Simulation summary

## Cs2CuPSe4 [C2]
r2SCAN+rVV10 results
remark: without LO-TO splitting
top optical phonon: 422 cm-1

## NaTiS2 [R-3m]
DFT-LDA results
remark: without LO-TO splitting
top optical phonon: 402 cm-1

## ordered In0.5Al0.5N [P3m1]
DFT (PBEsol) results
remark: without LO-TO splitting
top optical phonon: 707 cm-1

## Cs3PO4 [Imm2]
r2SCAN meta-GGA results
remark: without LO-TO splitting
top optical phonon: 988 cm-1